Computed values

Ta<sub>2</sub>NbPd in P4/mmm, No. 123 by DFT (r2SCAN) -> states at Fermi level with spin-orbit coupling 0.92 per eV per atom
BaZn<sub>2</sub>Se<sub>3</sub> in Pmn2<sub>1</sub>, No. 31, wavelength: 355, thickness: 2000, diameter: 80, bias: 5, gap: HSE06, bands: semilocal by AMSET (on r2SCAN's bands) -> mobility of electrons in the photodiode 82.6 cm²/(V s), mobility of holes in the photodiode 5.7 cm²/(V s)
Tl<sub>2</sub>PuS<sub>3</sub> in P2<sub>1</sub>/m, No. 11 by r2SCAN+rVV10 -> electron mass (along b) 7.9 m_e, electron mass (along [101]) 8.2 m_e
AgCo(SO<sub>4</sub>)<sub>2</sub> in P-1, No. 2 by r2SCAN+U -> elastic constant (C24) -1.7 GPa, elastic constant (C25) -2.1 GPa, elastic constant (C26) 4.1 GPa, elastic constant (C34) -1.5 GPa, elastic constant (C35) 0.2 GPa, elastic constant (C36) 0.4 GPa
HgZn<sub>2</sub>Se<sub>3</sub> in Cc, No. 9, (0 1 0) face, HgZnSe-terminated, with Se beneath by r2SCAN+rVV10 -> outer atoms move out from slab middle (Hg) -0.48 Å, outer atoms move out from slab middle (Zn) -0.56 Å, outer atoms move out from slab middle (Se) 0.14 Å
Cs3In2F9 in P-3m1 by DFT (r2SCAN) -> formation energy -2.92 eV/atom
KTlSe<sub>3</sub> in Cmc2<sub>1</sub>, No. 36 by r2SCAN+SOC -> calculated smallest direct gap 0.706 eV
LaCo<sub>3</sub> in Pmmn, No. 59 by DFT (r2SCAN) -> nearest neighbours (Co–Co) 2.37 Å, nearest neighbours (La–Co) 2.87 Å
Na<sub>2</sub>MoBr<sub>6</sub> in R-3, No. 148 by r2SCAN+U+rVV10 -> nearest neighbours (Mo–Br) 2.57 Å, nearest neighbours (Na–Br) 2.91 Å
ordered MgMnSn<sub>0.25</sub>Si<sub>0.5</sub>Ge<sub>0.25</sub> in I4mm, No. 107 by DFT (r2SCAN) -> density of states within about 0.4 eV of the Fermi level 0.473 states/eV per atom, spin polarisation near the Fermi level -12.82 %, highest zone-centre vibration of the computed cell 311.7 cm⁻¹, largest spin moment on one atom 3.557 μB, energy of mixing from Mg4Mn4Si3Ge and Mg4Mn4Sn3Ge in the I4mm structure 17.51 meV/atom
Ce<sub>3</sub>Pr<sub>2</sub>TbN<sub>6</sub> in C2/m, No. 12 by DFT (r2SCAN) -> formation energy -1.68 eV/atom
Y3Pd3Al2 in P63/mcm by DFT (r2SCAN) -> interband ε2 (3 eV) 11, interband ε2 (5 eV) 7.4
PbMgF<sub>6</sub> in R-3, No. 148 by DFT (r2SCAN) -> mean Bader charge (Pb) 2.57 e, mean Bader charge (Mg) 1.80 e, mean Bader charge (F) -0.73 e
DyPt3B in P4mm by DFT (r2SCAN) -> resistivity times mean free path along worst axis 27.0 ×10⁻¹⁶ Ω m²
Cu2MnHfS4 in Pc by r2SCAN+rVV10 -> density 5.71 g/cm³, cohesive energy 4.87 eV/atom
AgZrTeO<sub>6</sub> in C2/c, No. 15 by DFT (r2SCAN) -> electrons per atom (filled shells, Te 5p) 1.2, band centre from the valence band top (filled shells, Te 5p) -5.76 eV, electrons per atom (filled shells, O 2p) 5.0, band centre from the valence band top (filled shells, O 2p) -2.82 eV
SrAu<sub>2</sub>GaAl in P4/nmm, No. 129 by DFT (r2SCAN) -> plasma frequency 5.16 eV, rms Fermi velocity 7.18 ×10⁵ m/s, resistivity times mean free path 13.6 ×10⁻¹⁶ Ω m², lowest plasma frequency 3.29 eV, highest plasma frequency 5.88 eV, resistivity times mean free path along best axis 10.6 ×10⁻¹⁶ Ω m²
Cs<sub>3</sub>AlSb<sub>2</sub> in Ibam, No. 72 by r2SCAN+rVV10 shifted to the HSE06 gap -> calculated onset above band gap 0.34 eV, onset of direct absorption at 10 per μm 1.99 eV, direct absorption at 589 nm 16 per μm, efficiency of an ideal solar cell 0.5 μm thick by direct absorption 22.9 %
BaNi<sub>2</sub>S<sub>4</sub> in P2<sub>1</sub>/m, No. 11, (1 0 0) face, S-terminated, with S and 2 Ni beneath, from the bulk band edges by DFT (r2SCAN) -> surface ionization energy 5.43 eV
MgBe<sub>2</sub>Se<sub>3</sub> in Cc, No. 9 by DFT (r2SCAN) -> energy above hull 51 meV/atom, cohesive energy 3.88 eV/atom, density 3.88 g/cm³
NpRu<sub>2</sub> in Fd-3m, No. 227 by DFT (r2SCAN) -> site moments (Np) 3.54 μB, site moments (Ru) -0.81 μB
Hf<sub>2</sub>ZrS<sub>3</sub>Se<sub>3</sub> in R3, No. 146 by TASK -> hole mass (harmonic mean over directions) 0.364 m_e
Co<sub>3</sub>InSn<sub>5</sub> in P6/mmm, No. 191 by DFT (r2SCAN) -> reflectance (450 nm) 61 %, reflectance (550 nm) 66 %, reflectance (633 nm) 67 %, reflectance (650 nm) 67 %
amorphous Si72Ca17Y11 oxynitride with 33% N by r2SCAN+rVV10 (remark: a learned potential made the glass) -> Cahill-Pohl minimum thermal conductivity at 300 K 1.2 W/(m K), Cahill-Pohl minimum thermal conductivity at high temperature 1.4 W/(m K), longitudinal speed of sound 6.62 km/s, transverse speed of sound 3.74 km/s
rhombohedral LaOF in R-3m by DFT (r2SCAN) -> mean linear thermal expansion at 300 K in the full quasi-harmonic approximation by r2SCAN 12.9 10⁻⁶/K, share of the positive part of the expansion at 300 K that modes with a negative Grüneisen parameter cancel, by r2SCAN 0.00 %, lowest thermal expansion in any direction at 300 K by r2SCAN 10.5 10⁻⁶/K, highest thermal expansion in any direction at 300 K by r2SCAN 15.0 10⁻⁶/K, spread of the thermal expansion among the three axes at 300 K by r2SCAN 4.5 10⁻⁶/K
C<sub>18</sub>H<sub>14</sub>CuN<sub>8</sub>O<sub>8</sub>S<sub>2</sub> in P-1, No. 2 by hybrid DFT (HSE06) -> calculated band gap 2.75 eV
elemental nitrogen (N) in Immm, No. 71, P = 3 GPa by rev-vdW-DF2 -> electron effective mass 1.45 m_e
Na<sub>2</sub>Co(SO<sub>4</sub>)<sub>2</sub>·4H<sub>2</sub>O in P2<sub>1</sub>/c, No. 14 by r2SCAN+U shifted to the HSE06 gap -> refractive index at long wavelengths 1.54, electronic permittivity 2.37, refractive index at 589 nm 1.55, birefringence at long wavelengths 0.014, birefringence at 589 nm 0.015, Abbe number 76 [observed: refractive index 1.509 (at 589 nm, least principal value)]
sulfur(VI) fluoride (SF<sub>6</sub>) in C2/m, No. 12, v<sub>F</sub> defect by hybrid DFT (HSE06) -> transition level above valence band (+1/0) 3.44 eV, transition level below conduction band (+1/0) 5.75 eV, transition level above valence band (0/-1) 6.79 eV, transition level below conduction band (0/-1) 2.40 eV
Bi<sub>6</sub>CoO<sub>8</sub>(SO<sub>4</sub>)<sub>2</sub> in C2, No. 5 by hybrid DFT (HSE06) -> sizes of the largest moments within atomic spheres (Co) 2.52 μB
MnSc<sub>2</sub>S<sub>4</sub> in C2/m, No. 12 by DFT (r2SCAN) -> gap slope with pressure -63.1 meV/GPa, calculated gap slope with log volume 4.13 eV, calculated least direct gap slope with log volume 4.13 eV, log moment slope with log volume 0.12, hydrostatic bulk modulus 65.3 GPa
ordered Ga<sub>0.2</sub>Al<sub>0.8</sub>As in I-4m2, No. 119 by DFT (r2SCAN) -> hole mass (harmonic mean over directions) 0.241 m_e, shear modulus (Hill average) 45.36 GPa, Young's modulus (Hill average) 113.4 GPa, Poisson's ratio (Hill average) 0.250, Vickers hardness (empirical estimate) 6.849 GPa